Sr6CSeCl6 (space group P4/mmm)
functional: r2SCAN meta-GGA
bulk elastic modulus: 36 GPa

BaYCuSe3 (space group Cmcm)
functional: r2SCAN+rVV10
bulk elastic modulus: 53 GPa

Zr2S (space group Pnnm)
functional: r2SCAN meta-GGA
bulk elastic modulus: 136 GPa

Pd(O2)F2 (space group P-1)
functional: r2SCAN+rVV10
bulk elastic modulus: 38 GPa

monoclinic C₂H₈CaO₆P₂ (space group C2/c)
functional: r2SCAN+rVV10
bulk elastic modulus: 21 GPa

monoclinic ReSc₃Si₃ (space group P2₁/c)
functional: r2SCAN meta-GGA
bulk elastic modulus: 128 GPa

monoclinic Ca₂In₃Rh₂ (space group C2/m)
functional: r2SCAN meta-GGA
bulk elastic modulus: 72 GPa

monoclinic As₂GaS₃Sc₆ (space group C2/m)
functional: r2SCAN meta-GGA
bulk elastic modulus: 91 GPa

tetragonal InNaO₄Si (space group I4̄)
functional: DFT (PBEsol)
bulk elastic modulus: 46 GPa

monoclinic Mn₃Pt₇ (space group C2/m)
functional: r2SCAN meta-GGA
bulk elastic modulus: 211 GPa

tetragonal C₂OTi₆ (space group P4₂/mnm)
functional: r2SCAN meta-GGA
bulk elastic modulus: 196 GPa

rhombohedral C₄MoSc₂V (space group R3̄m)
functional: r2SCAN meta-GGA
bulk elastic modulus: 246 GPa

monoclinic C₁₀H₁₄N₂O₈P₂Zn₂ (space group P2₁/c)
functional: r2SCAN+rVV10
bulk elastic modulus: 23 GPa

orthorhombic CaMgPb (space group Pnma)
functional: r2SCAN meta-GGA
bulk elastic modulus: 41 GPa

trigonal Mn₂O₆Pd (space group P3̄1m)
functional: r2SCAN+U
bulk elastic modulus: 224 GPa

tetragonal B₂Gd₃N₃Ni₂ (space group I4/mmm)
functional: r2SCAN meta-GGA
bulk elastic modulus: 181 GPa

cubic IrRuScZr (space group F4̄3m)
functional: PET-OMat-S (machine-learned potential)
bulk elastic modulus: 169 GPa

triclinic Cu₃O₁₄V₄Zn (space group P1)
functional: r2SCAN+U
bulk elastic modulus: 72 GPa

cubic IrMgMnPt (space group F4̄3m)
functional: HSEsol
remark: not the ground state
bulk elastic modulus: 176 GPa

orthorhombic La₄Ni₃Sn₈ (space group Pmm2)
functional: r2SCAN meta-GGA
bulk elastic modulus: 73 GPa

tetragonal Al₃BaSi (space group I4mm)
functional: r2SCAN meta-GGA
bulk elastic modulus: 58 GPa

rhombohedral Al₃Co₂Fe₃ (space group R3m)
functional: MACE-MPA-0 (machine-learned potential)
bulk elastic modulus: 179 GPa

trigonal CdLi₂O₂ (space group P3̄m1)
functional: r2SCAN meta-GGA
bulk elastic modulus: 111 GPa

monoclinic Mn₃O₈Zn₃ (space group C2/m)
functional: r2SCAN+U
bulk elastic modulus: 177 GPa